Calculated properties

Formula; Space group; System; Theory; Result
nowackiite (Zn3Cu6As4S12); -; H_i defect, growth conditions most conducive to defect formation; r2SCAN with HSE06 band edges; energy of defect formation with the Fermi level at the gap centre 1.59 eV
GaCaLiN2; P2_1/c, monoclinic; -; r2SCAN; "rate of change of the band gap with pressure 52.6 meV/GPa; calculated bandgap volume deformation potential α_V -6.04 eV; calculated rate of change of the minimum vertical gap with the natural logarithm of volume -6.04 eV; incompressibility K 115 GPa"
AlZn16Zr2; R3m, rhombohedral; -; r2SCAN; "imaginary part of the interband dielectric function at 0.5 eV 47; imaginary part of the interband dielectric function at 0.75 eV 45; imaginary part of the interband dielectric function at 1 eV 31; imaginary part of the interband dielectric function at 1.25 eV 28; imaginary part of the interband dielectric function at 1.5 eV 29; imaginary part of the interband dielectric function at 2 eV 29"
Mn4SrF12; Im-3m, cubic; -; r2SCAN+U; total magnetic moment per atom 1.06 μB per atom